Q: What does DFT (PBE) give for AgSn (Pm-3m)?
A: The conventional cell volume (2 atoms) is 45.24 Å³.